According to DFT (r2SCAN), Ca4Mg4Fe3H22 (P-43m) has a lattice vibrational entropy at 50 K of 20 J/(mol K), a lattice vibrational entropy at 100 K of 89 J/(mol K), a lattice vibrational entropy at 200 K of 241 J/(mol K), a lattice vibrational entropy at 298 K of 373 J/(mol K), a lattice vibrational entropy at 600 K of 713 J/(mol K) and a lattice vibrational entropy at 1000 K of 1046 J/(mol K).
At the DFT (r2SCAN) level, Pt₄Rh₃Co₂ (C2/m) shows an energy above the convex hull of 35 meV per atom, an E_coh of 5.45 eV/atom, a total DOS at the Fermi energy of 0.89 per eV per atom, a bare electronic specific heat coefficient γ of 18.90 mJ/(mol K²), a density ρ of 15.79 g/cm³ and a formation energy per atom including spin-orbit coupling of -0.062 eV/atom.
According to DFT (r2SCAN), AlAu₂Sc₂ (P4/mbm) has an energy above the convex hull of 74 meV per atom, an E_coh of 4.46 eV/atom, a total DOS at the Fermi energy of 0.61 per eV per atom, a bare electronic specific heat coefficient γ of 7.15 mJ/(mol K²), a density ρ of 8.74 g/cm³ and a formation energy per atom including spin-orbit coupling of -0.800 eV/atom.
At the r2SCAN+rVV10, harmonic, at constant volume level, GaMg₂AgTe₄ (I4̄2m) shows a Cv (r2SCAN, harmonic, T = 298 K) of 189.6 J/(mol K).
At the DFT (r2SCAN) level, TaNb2C2 (Immm) shows an energy above the convex hull of 42 meV per atom, an E_coh of 7.85 eV/atom, a total DOS at the Fermi energy of 0.34 per eV per atom, a bare electronic specific heat coefficient γ of 4.00 mJ/(mol K²), a density ρ of 9.94 g/cm³ and a formation energy per atom including spin-orbit coupling of -0.643 eV/atom.
At the DFT (r2SCAN) level, Co₂Ca₄BaN₄ (P4/ncc) shows a heat capacity at 50 K and constant volume of 47 J/(mol K), a heat capacity at 100 K and constant volume of 124 J/(mol K), a heat capacity at 200 K and constant volume of 202 J/(mol K), a heat capacity at 298 K and constant volume of 233 J/(mol K), a heat capacity at 600 K and constant volume of 262 J/(mol K) and a heat capacity at 1000 K and constant volume of 270 J/(mol K).
At the r2SCAN, harmonic level, Pd₆ZrSc (Fm3̄m) shows an ω_upper/ω_lower of the lowest phonon gap (r2SCAN, 1 if none) of 1, a vibrational zero-point energy at the r²SCAN level of 27.3 meV per atom and a r2SCAN vibrational entropy at 298 K of 281.6 J/(mol K).
According to PBEsol+DMFT, Nb₂ZrC (Cmmm) has a Sommerfeld coefficient of 6.212 mJ/(mol K²).
At the r2SCAN+rVV10 level, Al₂EuCl₈ (P2/c) shows a heat capacity at 50 K and constant volume of 97 J/(mol K), a heat capacity at 100 K and constant volume of 167 J/(mol K), a heat capacity at 200 K and constant volume of 223 J/(mol K), a heat capacity at 298 K and constant volume of 246 J/(mol K), a heat capacity at 600 K and constant volume of 266 J/(mol K) and a heat capacity at 1000 K and constant volume of 272 J/(mol K).
According to DFT (r2SCAN), SnCu₃Se₂S₂ (C2) has an energy above the convex hull of 3 meV per atom, an E_coh of 3.63 eV/atom, a total DOS at the Fermi energy of 0.48 per eV per atom, a bare electronic specific heat coefficient γ of 9.12 mJ/(mol K²), a density ρ of 5.33 g/cm³ and a formation energy per atom including spin-orbit coupling of -0.385 eV/atom.
At the PBEsol+DMFT level, Ni₂CoRu(112̄0) surface (R3̄m) (3.8 Å film) shows a Sommerfeld coefficient of 84.40 mJ/(mol K²).
At the PBEsol+DMFT level, Ni₅Co₃ (Cmmm) shows a Sommerfeld coefficient of 173.92 mJ/(mol K²).
According to DFT (r2SCAN), CrMnK₃O₈ (R3m) has a lattice vibrational entropy at 50 K of 47 J/(mol K), a lattice vibrational entropy at 100 K of 129 J/(mol K), a lattice vibrational entropy at 200 K of 255 J/(mol K), a lattice vibrational entropy at 298 K of 347 J/(mol K), a lattice vibrational entropy at 600 K of 537 J/(mol K) and a lattice vibrational entropy at 1000 K of 693 J/(mol K).
According to DFT (r2SCAN), MgCuP₄O₁₂ (C2/c) has a heat capacity at 50 K and constant volume of 38 J/(mol K), a heat capacity at 100 K and constant volume of 108 J/(mol K), a heat capacity at 200 K and constant volume of 216 J/(mol K), a heat capacity at 298 K and constant volume of 283 J/(mol K), a heat capacity at 600 K and constant volume of 380 J/(mol K) and a heat capacity at 1000 K and constant volume of 419 J/(mol K).
At the PBEsol+DMFT level, Ga₃Co₄V (Cmmm) (Cmmm order with 42% unlike pairs) shows a Sommerfeld coefficient of 36.984 mJ/(mol K²).
According to PBEsol+DMFT, La3V2N6 (I4/mmm) has a Sommerfeld coefficient of 6.65 mJ/(mol K²).
At the DFT (r2SCAN) level, A15 Mo3Ge (Pm-3n) shows a mean linear expansion coefficient α at 300 K of 6.387 ppm/K, an average Grüneisen parameter at 300 K of 1.880, a CP(T = 300 K) of 94.56 J/(mol K) and a S_298.15 of 114.08 J/(mol K).
According to r2SCAN+rVV10, HgGeS (P3m1) has a heat capacity at 50 K and constant volume of 39.0 J/(mol K), a heat capacity at 100 K and constant volume of 53.1 J/(mol K), a heat capacity at 200 K and constant volume of 66.3 J/(mol K), a heat capacity at 298 K and constant volume of 70.5 J/(mol K), a heat capacity at 600 K and constant volume of 73.8 J/(mol K) and a heat capacity at 1000 K and constant volume of 74.4 J/(mol K).
At the DFT (r2SCAN) level, GaIrCoFe (F4̄3m) shows an energy above the convex hull of 0.0 meV per atom, an E_coh of 5.20 eV/atom, a total DOS at the Fermi energy of 0.17 per eV per atom, a bare electronic specific heat coefficient γ of 1.60 mJ/(mol K²), a density ρ of 12.22 g/cm³ and a formation energy per atom including spin-orbit coupling of -0.347 eV/atom.
According to DFT (r2SCAN), CuPtPdTa (I4̄m2) has an energy above the convex hull of 16 meV per atom, an E_coh of 5.89 eV/atom, a total DOS at the Fermi energy of 0.37 per eV per atom, a bare electronic specific heat coefficient γ of 3.48 mJ/(mol K²), a density ρ of 15.48 g/cm³ and a formation energy per atom including spin-orbit coupling of -0.481 eV/atom.
According to DFT (r2SCAN), PtNi₄Ta (F4̄3m) has an energy above the convex hull of 0.0 meV per atom, an E_coh of 5.76 eV/atom, a total DOS at the Fermi energy of 0.54 per eV per atom, a bare electronic specific heat coefficient γ of 7.62 mJ/(mol K²), a density ρ of 13.98 g/cm³ and a formation energy per atom including spin-orbit coupling of -0.385 eV/atom.
According to PBEsol+DMFT, ordered FeSi₀.₅Ge₀.₅ (P4/mmm) has a Sommerfeld coefficient of 1.132 mJ/(mol K²).
According to PBEsol+DMFT, Ta₈V (I4/mmm) has a Sommerfeld coefficient of 31.338 mJ/(mol K²).
At the r2SCAN+rVV10 level, InSbS₃ (Pnma) shows a heat capacity at 50 K and constant volume of 36.0 J/(mol K), a heat capacity at 100 K and constant volume of 72.5 J/(mol K), a heat capacity at 200 K and constant volume of 105.5 J/(mol K), a heat capacity at 298 K and constant volume of 115.5 J/(mol K), a heat capacity at 600 K and constant volume of 122.5 J/(mol K) and a heat capacity at 1000 K and constant volume of 124.0 J/(mol K).
According to DFT (r2SCAN), GaMnPd₂ (I4/mmm) has an energy above the convex hull of 11 meV per atom, an E_coh of 4.16 eV/atom, a total DOS at the Fermi energy of 0.38 per eV per atom, a bare electronic specific heat coefficient γ of 3.56 mJ/(mol K²) and a density ρ of 9.58 g/cm³.
According to r2SCAN+rVV10, CuMnSnTe3 (P21/m) has an energy above the convex hull of 53 meV per atom, an E_coh of 3.36 eV/atom, a total DOS at the Fermi energy of 0.31 per eV per atom, a bare electronic specific heat coefficient γ of 4.38 mJ/(mol K²), a density ρ of 6.45 g/cm³ and a formation energy per atom including spin-orbit coupling of -0.261 eV/atom.
According to DFT (r2SCAN), MgPdAu2 (P4/mmm) has an energy above the convex hull of 0.0 meV per atom, an E_coh of 3.70 eV/atom, a total DOS at the Fermi energy of 0.19 per eV per atom, a bare electronic specific heat coefficient γ of 1.76 mJ/(mol K²), a density ρ of 13.31 g/cm³ and a formation energy per atom including spin-orbit coupling of -0.548 eV/atom.
According to r2SCAN+U, SnCr₂TlO₈ (C2/m) has an energy above the convex hull of 91 meV per atom, a total DOS at the Fermi energy of 0.23 per eV per atom, a bare electronic specific heat coefficient γ of 6.6 mJ/(mol K²), a density ρ of 4.78 g/cm³ and a formation energy per atom including spin-orbit coupling of -1.627 eV/atom.
At the PBEsol+DMFT level, LiPd₂Pt (P4/mmm) shows a Sommerfeld coefficient of 7.576 mJ/(mol K²).
At the r2SCAN+rVV10 level, amorphous CaO-Al₂O₃-SiO₂ (28.2 mol% SiO₂ and 22.7 mol% Al₂O₃, balance CaO) (remark: a learned potential made the glass) shows a S_vib(300 K) of 2.01 k_B per atom and a ZPVE of 83.2 meV per atom.
At the a learned potential, harmonic, on a structure that the potential relaxed and DFT didn't level, TiCuGdLaO₆ (P2₁) shows an ω_upper/ω_lower of the lowest phonon gap (MLIP, 1 if none) of 1, a zero-point energy from a machine-learned potential of 60.1 meV per atom and a MLIP vibrational entropy S_vib at 298 K of 212 J/(mol K).
According to r2SCAN+rVV10, amorphous Al54La46 oxide (remark: a learned potential made the glass) has a S_vib(300 K) of 2.37 k_B per atom and a ZPVE of 71.9 meV per atom.